orthorhombic SrCa2AsN [Pnma], start: r²SCAN | G0W0 from r2SCAN | least direct gap by G0W0 from r2SCAN: 1.72 eV | excess of the least direct gap over the band gap by G0W0 from r2SCAN: 0.00 eV
orthorhombic ordered Mo0.5W0.5C [Pmm2], 1 + 1 superlattice | DFT (PBEsol) | density of states within about 0.4 eV of the Fermi level: 0.190 states/eV per atom | Drude plasma energy (mean over directions): 3.773 eV | resistivity times mean free path, ρλ (mean over directions): 19.66 10⁻¹⁶ Ω m²
orthorhombic AlOBr (aluminium oxybromide) [Pca2_1] | r2SCAN+D4 | density: 3.38 g/cm³ | energy above competing phases: 24 meV/atom
InAl3As4 [P-43m] | PET-OMAD-S (machine-learned potential) | bulk modulus: 63 GPa
Tl2MgNiCl6 [P4/mmm] | r2SCAN+rVV10 | density: 5.09 g/cm³ | energy above competing phases: 27 meV/atom | cohesive energy: 3.42 eV/atom
monoclinic Cs2WO4 (cesium tungstate) [C2] | r2SCAN meta-GGA | theoretical band gap: 4.82 eV
monoclinic RbBiP2O7 [Cm] | r2SCAN meta-GGA | theoretical least direct gap: 5.08 eV
tetragonal CsCa4Bi3 [P4/mmm] | DFT (PBE) | density: 4.31 g/cm³ | energy above competing phases: 91 meV/atom | cohesive energy: 2.72 eV/atom
trigonal Hf2ZrCN2 [P-3m1] | DFT (PBEsol) | elastic constant C33: 467.2 GPa | elastic constant C44: 202.4 GPa | Drude plasma energy (mean over directions): 7.313 eV | Drude plasma energy (in the basal plane): 7.434 eV | Drude plasma energy (along c): 7.064 eV | resistivity times mean free path, ρλ (mean over directions): 8.750 10⁻¹⁶ Ω m²
In [I4/mmm], at 4 GPa | DFT (PBEsol) (remark: doubtful) | mean linear thermal expansion coefficient at 300 K: 19.52 10⁻⁶/K | mean Grüneisen parameter at 300 K: 2.147 [experiment: In (I4/mmm) at ambient pressure: linear thermal expansion coefficient = 31.4 10⁻⁶/K (298 K), Grüneisen parameter = 2.42 (adiabatic decompression)]
trigonal NaSnAsTe [P3m1] | r2SCAN meta-GGA | density: 4.64 g/cm³ | cohesive energy: 2.71 eV/atom | states at Fermi level: 0.301 per eV per atom
AgAl3 [P-6m2] | DFT (PBEsol) | density of states within about 0.2 eV of the Fermi level: 0.328 states/eV per atom | mean Fermi velocity: 10.30 10⁵ m/s | Drude plasma energy (mean over directions): 8.789 eV | Drude plasma energy (in the basal plane): 8.726 eV | Drude plasma energy (along c): 8.912 eV | resistivity times mean free path, ρλ (mean over directions): 7.829 10⁻¹⁶ Ω m²
Ta2WCN2 [P3m1] | DFT (PBEsol) | formation energy: -0.91 eV/atom
tetragonal YPS4 (yttrium thiophosphate) [I-4], on the lattice of InPS4 | HSE06@PBE | theoretical band gap: 3.27 eV
hexagonal CaIn2N2 [P6_3/mmc] | DD-r2SCANH with spin-orbit coupling | theoretical band gap: 1.48 eV
Co3(BO3)2 [R3c] | r2SCAN meta-GGA | density: 4.22 g/cm³ | energy above competing phases: 85 meV/atom | cohesive energy: 5.72 eV/atom